First-principles data

Ba2Zn3As2O2 (space group No. 139), positive charge carriers (holes) | r2SCAN + spin-orbit coupling (remark: The undoped crystal's own electrons and holes change the coefficient by 10 μV/K or more up to 10¹⁸ per cm³ at 600 K and up to 10¹⁹ at 900 K, and the second set's often at heavier doping and lower temperature too. Those values, of which some even have their sign reversed, hang on the gap, and on giving electrons and holes the same relaxation time. r2SCAN usually makes a gap too narrow. HSE06 gives these bands a gap of 0.96 eV) | Seebeck coefficient (1e+18 cm⁻³ doping, 600 K): 503 μV/K | Seebeck coefficient (1e+19 cm⁻³ doping, 600 K): 371 μV/K | Seebeck coefficient (1e+20 cm⁻³ doping, 600 K): 200 μV/K | Seebeck coefficient (1e+21 cm⁻³ doping, 600 K): 75 μV/K
Ba4PtTi2O10 (space group No. 64), positive charge carriers (holes) | r2SCAN + spin-orbit coupling (remark: The holes are so heavy that they may hop rather than move in bands, which the calculation assumes) | Seebeck coefficient (1e+18 cm⁻³ doping, 600 K): 756 μV/K | Seebeck coefficient (1e+19 cm⁻³ doping, 600 K): 558 μV/K | Seebeck coefficient (1e+20 cm⁻³ doping, 600 K): 358 μV/K | Seebeck coefficient (1e+21 cm⁻³ doping, 600 K): 153 μV/K
K2P2S6 (space group No. 71), conduction electrons | HSE06 + spin-orbit coupling | Seebeck coefficient (1e+18 cm⁻³ doping, 600 K): -642 μV/K | Seebeck coefficient (1e+19 cm⁻³ doping, 600 K): -444 μV/K | Seebeck coefficient (1e+20 cm⁻³ doping, 600 K): -250 μV/K | Seebeck coefficient (1e+21 cm⁻³ doping, 600 K): -79 μV/K
HfSiSe (space group No. 129), conduction electrons | r2SCAN + spin-orbit coupling (remark: The undoped crystal's own electrons and holes change the coefficient by 10 μV/K or more up to 10²¹ per cm³ at 300 K, up to 10²¹ at 600 K and up to 10²¹ at 900 K, and the second set's often at heavier doping and lower temperature too. Those values hang on the overlap, and on giving electrons and holes the same relaxation time. r2SCAN can close a real gap. HSE06 gives these bands no gap) | Seebeck coefficient (1e+18 cm⁻³ doping, 600 K): -5 μV/K | Seebeck coefficient (1e+19 cm⁻³ doping, 600 K): -5 μV/K | Seebeck coefficient (1e+20 cm⁻³ doping, 600 K): -5 μV/K
YNbO4 (space group No. 13), positive charge carriers (holes) | r2SCAN + spin-orbit coupling | Seebeck coefficient (1e+18 cm⁻³ doping, 600 K): 722 μV/K | Seebeck coefficient (1e+19 cm⁻³ doping, 600 K): 524 μV/K | Seebeck coefficient (1e+20 cm⁻³ doping, 600 K): 330 μV/K | Seebeck coefficient (1e+21 cm⁻³ doping, 600 K): 172 μV/K
monoclinic RuP4, positive charge carriers (holes) | HSE06 + spin-orbit coupling | Seebeck coefficient (1e+18 cm⁻³ doping, 600 K): 680 μV/K | Seebeck coefficient (1e+19 cm⁻³ doping, 600 K): 482 μV/K | Seebeck coefficient (1e+20 cm⁻³ doping, 600 K): 288 μV/K | Seebeck coefficient (1e+21 cm⁻³ doping, 600 K): 118 μV/K
BaAg2SnSe3S (space group P1), electrons | r2SCAN + spin-orbit coupling (remark: The undoped crystal's own electrons and holes change the coefficient by 10 μV/K or more up to 10¹⁸ per cm³ at 600 K and up to 10¹⁹ at 900 K, and the second set's often at heavier doping and lower temperature too. Those values hang on the gap, and on giving electrons and holes the same relaxation time. r2SCAN usually makes a gap too narrow. HSE06 gives these bands a gap of 0.98 eV) | Seebeck coefficient (1e+18 cm⁻³ doping, 600 K): -422 μV/K | Seebeck coefficient (1e+19 cm⁻³ doping, 600 K): -244 μV/K | Seebeck coefficient (1e+20 cm⁻³ doping, 600 K): -104 μV/K | Seebeck coefficient (1e+21 cm⁻³ doping, 600 K): -67 μV/K
Ba3SrCa2W2O12 (space group No. 1), positive charge carriers (holes) | HSE06 + spin-orbit coupling | Seebeck coefficient (1e+18 cm⁻³ doping, 600 K): 816 μV/K | Seebeck coefficient (1e+19 cm⁻³ doping, 600 K): 617 μV/K | Seebeck coefficient (1e+20 cm⁻³ doping, 600 K): 419 μV/K | Seebeck coefficient (1e+21 cm⁻³ doping, 600 K): 221 μV/K
ordered HgSe0.8S0.2 (space group No. 160), conduction electrons | HSE06 + spin-orbit coupling | Seebeck coefficient (1e+18 cm⁻³ doping, 600 K): -80 μV/K | Seebeck coefficient (1e+19 cm⁻³ doping, 600 K): -82 μV/K
Ba2YInTe5 (space group No. 36), conduction electrons | HSE06 + spin-orbit coupling | Seebeck coefficient (1e+18 cm⁻³ doping, 600 K): -466 μV/K | Seebeck coefficient (1e+19 cm⁻³ doping, 600 K): -274 μV/K | Seebeck coefficient (1e+20 cm⁻³ doping, 600 K): -111 μV/K
Sr3SeO6 (space group No. 14), positive charge carriers (holes) | r2SCAN + spin-orbit coupling (remark: The holes are so heavy that they may hop rather than move in bands, which the calculation assumes) | Seebeck coefficient (1e+18 cm⁻³ doping, 600 K): 854 μV/K | Seebeck coefficient (1e+19 cm⁻³ doping, 600 K): 656 μV/K | Seebeck coefficient (1e+20 cm⁻³ doping, 600 K): 457 μV/K | Seebeck coefficient (1e+21 cm⁻³ doping, 600 K): 261 μV/K
NaCl-type ErBi, positive charge carriers (holes) | HSE06 | Seebeck coefficient (1e+18 cm⁻³ doping, 600 K): -10 μV/K | Seebeck coefficient (1e+19 cm⁻³ doping, 600 K): -10 μV/K | Seebeck coefficient (1e+20 cm⁻³ doping, 600 K): -9 μV/K | Seebeck coefficient (1e+21 cm⁻³ doping, 600 K): 10 μV/K
BaMo2O5(SeO3)2 (space group No. 36), conduction electrons | r2SCAN + spin-orbit coupling | Seebeck coefficient (1e+18 cm⁻³ doping, 600 K): -709 μV/K | Seebeck coefficient (1e+19 cm⁻³ doping, 600 K): -511 μV/K | Seebeck coefficient (1e+20 cm⁻³ doping, 600 K): -313 μV/K | Seebeck coefficient (1e+21 cm⁻³ doping, 600 K): -116 μV/K
K2Pb2O3 (space group No. 199), conduction electrons | r2SCAN + spin-orbit coupling | Seebeck coefficient (1e+18 cm⁻³ doping, 600 K): -515 μV/K | Seebeck coefficient (1e+19 cm⁻³ doping, 600 K): -319 μV/K | Seebeck coefficient (1e+20 cm⁻³ doping, 600 K): -148 μV/K | Seebeck coefficient (1e+21 cm⁻³ doping, 600 K): -50 μV/K
Ca2TiO4 (space group No. 62), positive charge carriers (holes) | HSE06 + spin-orbit coupling | Seebeck coefficient (1e+18 cm⁻³ doping, 600 K): 749 μV/K | Seebeck coefficient (1e+19 cm⁻³ doping, 600 K): 551 μV/K | Seebeck coefficient (1e+20 cm⁻³ doping, 600 K): 352 μV/K | Seebeck coefficient (1e+21 cm⁻³ doping, 600 K): 157 μV/K
C5H4Cl2Cu3N3 (space group No. 11), conduction electrons | r2SCAN + spin-orbit coupling (remark: The undoped crystal's own electrons and holes change the coefficient by 10 μV/K or more up to 10¹⁸ per cm³ at 600 K and up to 10¹⁹ at 900 K, and the second set's often at heavier doping and lower temperature too. Those values hang on the gap, and on giving electrons and holes the same relaxation time. r2SCAN usually makes a gap too narrow. HSE06 gives these bands a gap of 2.11 eV) | Seebeck coefficient (1e+18 cm⁻³ doping, 600 K): -693 μV/K | Seebeck coefficient (1e+19 cm⁻³ doping, 600 K): -508 μV/K | Seebeck coefficient (1e+20 cm⁻³ doping, 600 K): -311 μV/K | Seebeck coefficient (1e+21 cm⁻³ doping, 600 K): -119 μV/K
RbNdTe2 (space group No. 166), positive charge carriers (holes) | r2SCAN + spin-orbit coupling | Seebeck coefficient (1e+18 cm⁻³ doping, 600 K): 509 μV/K | Seebeck coefficient (1e+19 cm⁻³ doping, 600 K): 314 μV/K | Seebeck coefficient (1e+20 cm⁻³ doping, 600 K): 145 μV/K | Seebeck coefficient (1e+21 cm⁻³ doping, 600 K): 53 μV/K
Ga2AlSb3 (space group I-4m2), electrons | r2SCAN + spin-orbit coupling (remark: The undoped crystal's own electrons and holes change the coefficient by 10 μV/K or more up to 10¹⁸ per cm³ at 900 K, and the second set's often at heavier doping and lower temperature too. Those values hang on the gap, and on giving electrons and holes the same relaxation time. r2SCAN usually makes a gap too narrow. HSE06 gives these bands a gap of 0.96 eV) | Seebeck coefficient (1e+18 cm⁻³ doping, 600 K): -526 μV/K | Seebeck coefficient (1e+19 cm⁻³ doping, 600 K): -338 μV/K | Seebeck coefficient (1e+20 cm⁻³ doping, 600 K): -164 μV/K | Seebeck coefficient (1e+21 cm⁻³ doping, 600 K): -61 μV/K
Y2ZnO4 (space group No. 12), positive charge carriers (holes) | HSE06 + spin-orbit coupling | Seebeck coefficient (1e+18 cm⁻³ doping, 600 K): 686 μV/K | Seebeck coefficient (1e+19 cm⁻³ doping, 600 K): 488 μV/K | Seebeck coefficient (1e+20 cm⁻³ doping, 600 K): 293 μV/K | Seebeck coefficient (1e+21 cm⁻³ doping, 600 K): 124 μV/K
antifluorite Mg2Sn (space group Fm-3m), holes | r2SCAN + spin-orbit coupling (remark: The undoped crystal's own electrons and holes change the coefficient by 10 μV/K or more up to 10¹⁹ per cm³ at 300 K, up to 10²⁰ at 600 K and up to 10²⁰ at 900 K, and the second set's often at heavier doping and lower temperature too. Those values, of which some even have their sign reversed, hang on the gap, and on giving electrons and holes the same relaxation time. r2SCAN usually makes a gap too narrow. HSE06 gives these bands a gap of 0.03 eV) | Seebeck coefficient (1e+18 cm⁻³ doping, 600 K): -42 μV/K | Seebeck coefficient (1e+19 cm⁻³ doping, 600 K): 2 μV/K | Seebeck coefficient (1e+20 cm⁻³ doping, 600 K): 142 μV/K | Seebeck coefficient (1e+21 cm⁻³ doping, 600 K): 62 μV/K
kesterite-type Cu2ZnGeTe4, positive charge carriers (holes) | HSE06 + spin-orbit coupling | Seebeck coefficient (1e+18 cm⁻³ doping, 600 K): 222 μV/K | Seebeck coefficient (1e+19 cm⁻³ doping, 600 K): 312 μV/K | Seebeck coefficient (1e+20 cm⁻³ doping, 600 K): 147 μV/K | Seebeck coefficient (1e+21 cm⁻³ doping, 600 K): 55 μV/K
KBO2 (space group R-3c), electrons | r2SCAN + spin-orbit coupling | Seebeck coefficient (1e+18 cm⁻³ doping, 600 K): -516 μV/K | Seebeck coefficient (1e+19 cm⁻³ doping, 600 K): -320 μV/K | Seebeck coefficient (1e+20 cm⁻³ doping, 600 K): -141 μV/K
Na3In(PO4)2 (space group No. 12), conduction electrons | HSE06 + spin-orbit coupling | Seebeck coefficient (1e+18 cm⁻³ doping, 600 K): -500 μV/K | Seebeck coefficient (1e+19 cm⁻³ doping, 600 K): -304 μV/K | Seebeck coefficient (1e+20 cm⁻³ doping, 600 K): -129 μV/K
CaBi2O6 (space group No. 162), conduction electrons | r2SCAN + spin-orbit coupling | Seebeck coefficient (1e+18 cm⁻³ doping, 600 K): -463 μV/K | Seebeck coefficient (1e+19 cm⁻³ doping, 600 K): -269 μV/K | Seebeck coefficient (1e+20 cm⁻³ doping, 600 K): -105 μV/K
CaMg2P2 (space group No. 164), conduction electrons | r2SCAN + spin-orbit coupling | Seebeck coefficient (1e+18 cm⁻³ doping, 600 K): -638 μV/K | Seebeck coefficient (1e+19 cm⁻³ doping, 600 K): -440 μV/K | Seebeck coefficient (1e+20 cm⁻³ doping, 600 K): -246 μV/K | Seebeck coefficient (1e+21 cm⁻³ doping, 600 K): -82 μV/K
ZnGaAlO4 (space group Imma), electrons | HSE06 + spin-orbit coupling | Seebeck coefficient (1e+18 cm⁻³ doping, 600 K): -437 μV/K | Seebeck coefficient (1e+19 cm⁻³ doping, 600 K): -244 μV/K | Seebeck coefficient (1e+20 cm⁻³ doping, 600 K): -87 μV/K
Ba3CaSb2O9 (space group C2/c), electrons | HSE06 + spin-orbit coupling | Seebeck coefficient (1e+18 cm⁻³ doping, 600 K): -476 μV/K | Seebeck coefficient (1e+19 cm⁻³ doping, 600 K): -281 μV/K | Seebeck coefficient (1e+20 cm⁻³ doping, 600 K): -113 μV/K
Hf2Pt2InSb (space group I-42d), electrons | HSE06 + spin-orbit coupling | Seebeck coefficient (1e+18 cm⁻³ doping, 600 K): -655 μV/K | Seebeck coefficient (1e+19 cm⁻³ doping, 600 K): -457 μV/K | Seebeck coefficient (1e+20 cm⁻³ doping, 600 K): -262 μV/K | Seebeck coefficient (1e+21 cm⁻³ doping, 600 K): -90 μV/K
AgCuZnSnTe4 (space group I-4), holes | r2SCAN + spin-orbit coupling (remark: The undoped crystal's own electrons and holes change the coefficient by 10 μV/K or more up to 10²⁰ per cm³ at 300 K, up to 10²⁰ at 600 K and up to 10²⁰ at 900 K, and the second set's often at heavier doping and lower temperature too. Those values, of which some even have their sign reversed, hang on the overlap, and on giving electrons and holes the same relaxation time. r2SCAN can close a real gap. HSE06 gives these bands a gap of 0.24 eV) | Seebeck coefficient (1e+18 cm⁻³ doping, 600 K): -24 μV/K | Seebeck coefficient (1e+19 cm⁻³ doping, 600 K): -16 μV/K | Seebeck coefficient (1e+20 cm⁻³ doping, 600 K): 55 μV/K | Seebeck coefficient (1e+21 cm⁻³ doping, 600 K): 68 μV/K
Na4TiO4 (space group No. 2), positive charge carriers (holes) | r2SCAN + spin-orbit coupling (remark: The holes are so heavy that they may hop rather than move in bands, which the calculation assumes) | Seebeck coefficient (1e+18 cm⁻³ doping, 600 K): 887 μV/K | Seebeck coefficient (1e+19 cm⁻³ doping, 600 K): 688 μV/K | Seebeck coefficient (1e+20 cm⁻³ doping, 600 K): 490 μV/K | Seebeck coefficient (1e+21 cm⁻³ doping, 600 K): 293 μV/K
chalcopyrite ZnSiP2, positive charge carriers (holes) | r2SCAN + spin-orbit coupling | Seebeck coefficient (1e+18 cm⁻³ doping, 600 K): 624 μV/K | Seebeck coefficient (1e+19 cm⁻³ doping, 600 K): 428 μV/K | Seebeck coefficient (1e+20 cm⁻³ doping, 600 K): 247 μV/K | Seebeck coefficient (1e+21 cm⁻³ doping, 600 K): 102 μV/K
YCu2ScO4 (space group P-3m1), electrons | r2SCAN + spin-orbit coupling | Seebeck coefficient (1e+18 cm⁻³ doping, 600 K): -694 μV/K | Seebeck coefficient (1e+19 cm⁻³ doping, 600 K): -496 μV/K | Seebeck coefficient (1e+20 cm⁻³ doping, 600 K): -301 μV/K | Seebeck coefficient (1e+21 cm⁻³ doping, 600 K): -125 μV/K